First-principles data

Crystal & Symmetry & Theory & Result \\
\hline
C15 ZrMo2 & Fd-3m & MACE-MPA-0 (machine-learned potential) & volume of the unit cell 439.9 Å³; number of atoms in the cell 24 \\
CuSi4P3 & Amm2 & r2SCAN meta-GGA & volume of the unit cell 295.0 Å³; number of atoms in the cell 16 \\
Pt2Ni2Ga3Al3 & Pm & RPBE & volume of the unit cell 158.0 Å³; number of formula units Z 1 \\
NaTbW2O8 & P2 & r2SCAN meta-GGA & volume of the unit cell 150.1 Å³; number of atoms in the cell 12; volume per atom 12.51 Å³ \\
Ba4AsTe3 & Pm-3m & rMS-RPBEl & volume of the unit cell 349.9 Å³; number of atoms in the cell 8 \\
mercury telluride (HgTe) & F-43m & PET-MAD-S 1.6 (machine-learned potential) & volume of the unit cell (8 atoms) 284.7 Å³; volume per atom 35.58 Å³ \\
MnPd4PtP & P4/mmm & r2SCAN meta-GGA & volume of the unit cell 104.6 Å³; number of formula units Z 1 \\
TlSrScBr6 & P-31c & r2SCAN+rVV10 & volume of the unit cell (18 atoms) 637.6 Å³ \\
BiHgS2Cl & P2_1/m & DFT-LDA & volume of the unit cell 248.7 Å³; number of formula units Z 2; volume per atom 24.87 Å³ \\
Ga2Ge2Te7 & C2/m & PET-OMat-S (machine-learned potential) & volume of the unit cell (22 atoms) 871.2 Å³ \\
TaMo3S6Se2 & Imm2 & PBE+D3(BJ) & volume of the unit cell 436.7 Å³; number of atoms in the cell 24 \\
Tl4InP3S3 & Pmm2 & r2SCAN meta-GGA & volume of the unit cell (11 atoms) 309.7 Å³ \\
SiC & P3m1 & PBE+D3(BJ) & volume of the unit cell 104.3 Å³; number of atoms in the cell 10 \\
La2TaNb3Ir4 & C222 & SG4 & volume of the unit cell 414.1 Å³; number of formula units Z 2; volume per atom 20.71 Å³ \\
Cs5P5Se12 & P-4 & r2SCAN+D4 & volume of the unit cell (44 atoms) 1485 Å³; volume per atom 33.74 Å³ \\
Nb5Rh3N & P6_3/mcm & r2SCAN meta-GGA & volume of the unit cell (18 atoms) 272.0 Å³ \\